First-principles data

Within PBEsol, Cu2CdGeSe3Te [Cm] (+1% [010] uniaxial strain, lateral dimensions fixed) is found to have a lowest optical phonon at the zone centre (negative if imaginary) of 44.35 cm⁻¹.

Sc2S [P4/nmm] (-0.75% biaxial strain parallel to (100)) was studied in PBEsol, where its lowest optical phonon at the zone centre (negative if imaginary) equals 98.65 cm⁻¹.

Within HSE06, BaCaSnO4 [Cmcm] is found to have a lowest optical phonon at the zone centre (negative if imaginary) of -158.8 cm⁻¹.

Within r2SCAN, MgCd2Se3 [P6_3mc] is found to have a lowest optical phonon at the zone centre (negative if imaginary) of 22.57 cm⁻¹, a mean lattice thermal conductivity at 300 K of 6.186 W/(m K), a lattice thermal conductivity across the c axis at 300 K of 6.931 W/(m K), a lattice thermal conductivity along the c axis at 300 K of 4.698 W/(m K) and a mean lattice thermal conductivity at 300 K with a single isotope of each element of 6.368 W/(m K).

Heusler TiRu2Sn [Fm-3m] was studied in HSE06, where its lowest optical phonon at the zone centre (negative if imaginary) equals 218.5 cm⁻¹.

Within r2SCAN, Sr2CuPAs [Cmc2_1] is found to have a lowest optical phonon at the zone centre (negative if imaginary) of 38.08 cm⁻¹.

Within PBEsol, WHfVO6 [P312] (remark: not the ground state) is found to have a lowest optical phonon at the zone centre (negative if imaginary) of 109.2 cm⁻¹.

NaZnAsO4 [I-4] was studied in PBEsol, where its lowest optical phonon at the zone centre (negative if imaginary) equals 111.8 cm⁻¹, its mean electronic relative permittivity equals 2.953, its long-wavelength refractive index (mean over directions) equals 1.718 and its birefringence (extraordinary less ordinary index) equals 0.027.

Hf2Nb2In [I4/mmm] was studied in PBEsol, where its lowest optical phonon at the zone centre (negative if imaginary) equals 82.15 cm⁻¹, its resistivity from phonons at 300 K (in the basal plane) equals 22.09 μΩ cm, its resistivity from phonons at 300 K (along c) equals 137.6 μΩ cm, its electron-phonon coupling constant λ equals 0.610 and its electrons' mean free path at 300 K equals 3.589 nm.

Within PBEsol, ZrTi4N5 [I4/mmm] is found to have a lowest optical phonon at the zone centre (negative if imaginary) of 139.8 cm⁻¹.

MgLa2HfO6 [R-3] was studied in r2SCAN, where its lowest optical phonon at the zone centre (negative if imaginary) equals -43.25 cm⁻¹, its mean electronic relative permittivity equals 4.388, its long-wavelength refractive index (mean over directions) equals 2.095 and its birefringence (extraordinary less ordinary index) equals -0.095.

NbMoN [P4/nmm] (+1% biaxial strain parallel to (001)) was studied in r2SCAN, where its lowest optical phonon at the zone centre (negative if imaginary) equals 138.2 cm⁻¹.

Ti4PbSiN2 [P2/m] was studied in PBEsol, where its lowest optical phonon at the zone centre (negative if imaginary) equals 53.55 cm⁻¹.

La2ZnCd [Pmm2] was studied in PET-MAD-S 1.6 (machine-learned potential), where its lowest optical phonon at the zone centre (negative if imaginary) equals 32.53 cm⁻¹.

Y2AsTe [R3m] was studied in PBEsol, where its lowest optical phonon at the zone centre (negative if imaginary) equals 111.8 cm⁻¹, its resistivity from phonons at 300 K (in the basal plane) equals 25.45 μΩ cm, its resistivity from phonons at 300 K (along c) equals 167.6 μΩ cm, its electron-phonon coupling constant λ equals 0.247 and its electrons' mean free path at 300 K equals 6.593 nm.

Within PBEsol, TiTaHfAl5 [P4/mmm] is found to have a lowest optical phonon at the zone centre (negative if imaginary) of 117.4 cm⁻¹, a resistivity from phonons at 300 K (in the basal plane) of 15.35 μΩ cm, a resistivity from phonons at 300 K (along c) of 27.71 μΩ cm, an electron-phonon coupling constant λ of 0.190 and an electrons' mean free path at 300 K of 11.32 nm.

CaF2-type PtGa2 (+2% uniaxial strain parallel to [001]) was studied in HSE06, where its lowest optical phonon at the zone centre (negative if imaginary) equals 160.7 cm⁻¹.

WVS3Se [P3m1] (+0.5% biaxial strain in the (0001) plane) was studied in rVV10, where its lowest optical phonon at the zone centre (negative if imaginary) equals 27.49 cm⁻¹.

EuMn2P2 [P-3m1] was studied in PBEsol, where its lowest optical phonon at the zone centre (negative if imaginary) equals 140.8 cm⁻¹.

Cu2CdTiS2Te2 [Fmm2] (under an applied pressure of 2 GPa) was studied in PBEsol, where its lowest optical phonon at the zone centre (negative if imaginary) equals 30.11 cm⁻¹.

Pb2GeTe2F2 [P-4m2] was studied in HSE06, where its lowest optical phonon at the zone centre (negative if imaginary) equals -31.69 cm⁻¹.

Within SevenNet-l3i5 (machine-learned potential), VGaFe2 [P4/mmm] is found to have a lowest optical phonon at the zone centre (negative if imaginary) of 92.38 cm⁻¹.

GeSe [I4/mmm] (under an applied pressure of 2 GPa) was studied in optB88-vdW, where its lowest optical phonon at the zone centre (negative if imaginary) equals -65.48 cm⁻¹.

Within r2SCAN, Ba2Y2LiAg3 [I4mm] is found to have a lowest optical phonon at the zone centre (negative if imaginary) of 46.32 cm⁻¹.